compound  symmetry  functional  unit-cell volume (Z = 2) [Å³]  volume per atom [Å³]
La2Mg2OSb2  I4/mmm, no. 139  LDA  312.1  22.29